Simulation summary

When antimony selenobromide (Pnma) is calculated with vdW-DF-cx, the magnetic moment is 0.00 μB per atom.